DFT results

| compound | symmetry | case | method | remark | formation energy [eV/atom] | observed |
|---|---|---|---|---|---|---|
| Ba2IrPtO6 | Fm-3m | - | SCAN | not the ground state; doubtful: it includes the strain energy of another functional's geometry | -1.6 | - |
| orthorhombic magnesium aluminate | No. 74 | - | r2SCAN | - | -3.2 | MgAl2O4 (spinel, Fd-3m): formation enthalpy = -2299.1 kJ/mol (298.15 K, about 15% inversion) |
| orthorhombic Al1 Rh1 Ru1 Sc1 | No. 47 | - | r2SCAN | - | -0.9 | - |
| monoclinic Au1 Hg1 Pd6 | No. 12 | - | r2SCAN | - | -0.1 | - |
| monoclinic Bi1 Mg4 Sn2 | No. 11 | - | r2SCAN | - | -0.1 | - |
| beta-copper pyroarsenate | - | - | r²SCAN+U | - | -1.2 | - |
| KIrSi | P4/nmm | - | r²SCAN+rVV10 | - | -0.5 | - |
| tetragonal Ga1 La1 O2 S1 | No. 99 | - | r2SCAN | - | -2.5 | - |
| trigonal C2 Sc1 Zr3 | No. 164 | - | r2SCAN | - | -0.6 | - |
| trigonal Mo1 O6 Rb1 Te1 | No. 149 | - | HSE06 | doubtful: it includes the strain energy of another functional's geometry | -1.5 | - |
| monoclinic Cu2 Ru1 Y8 | No. 12 | - | SG4 | doubtful: it includes the strain energy of another functional's geometry | -0.1 | - |
| ScTaC2 | I41/amd | - | r2SCAN | - | -0.8 | - |
| monoclinic Cs3 Dy2 Se6 Tm1 | No. 12 | - | r²SCAN+rVV10 | - | -2.0 | - |
| Sr3Pt8Sn | R3m | - | r2SCAN | - | -0.8 | - |
| trigonal Au1 In1 Pt3 Sn1 | No. 156 | - | LDA | doubtful: it includes the strain energy of another functional's geometry | -0.3 | - |
| Tl3Ce2YSe6 | C2/m | - | r²SCAN+rVV10 | - | -1.6 | - |
| orthorhombic La6 P4 Si1 | No. 63 | - | r²SCAN+rVV10 | - | -1.5 | - |
| Ba2GdInSe5 | Cmc21 | - | r²SCAN+rVV10 | - | -1.9 | - |
| monoclinic C1 Cl1 O2 Si1 | No. 12 | - | SevenNet-0 (machine-learned potential) | - | -1.1 | - |
| trigonal Sc2 Se1 | No. 164 | - | revTPSS | - | -1.1 | - |
| hexagonal In2 Mo3 N6 | No. 193 | no spin | r2SCAN | - | -0.3 | - |
| orthorhombic H2 I1 Na1 | No. 59 | - | MACE-MPA-0 (machine-learned potential) | - | -0.7 | - |
| monoclinic Nb8 Si1 | No. 12 | - | r2SCAN | - | -0.2 | - |
| triclinic C₂₀H₁₀Cl₆O₂ | No. 2 | - | r²SCAN+rVV10 | - | -0.1 | - |
| tetragonal Pd1 Y3 Zn2 | No. 123 | - | WC | doubtful: it includes the strain energy of another functional's geometry | -0.5 | - |
| tetragonal Ag1 Cu1 Ti4 | No. 123 | - | r2SCAN | - | -0.1 | - |
| triclinic Au1 Br6 Rb2 Sb1 | No. 1 | - | r²SCAN+rVV10 | - | -1.1 | - |
| tetragonal Al5 Fe1 Ho1 | No. 123 | - | r2SCAN | - | -0.4 | - |
| orthorhombic Cs1 Mn1 Sb1 Se3 | No. 36 | - | r²SCAN+rVV10 | - | -0.9 | - |
| tetragonal Al1 Au4 Ba2 In2 | No. 139 | - | r2SCAN | - | -0.6 | - |
| monoclinic Au1 Br5 Rb6 | No. 12 | - | r²SCAN+rVV10 | - | -1.7 | - |
| orthorhombic F5 In1 Mg1 | No. 71 | - | RPA@r²SCAN | doubtful: it includes the strain energy of another functional's geometry | -3.1 | - |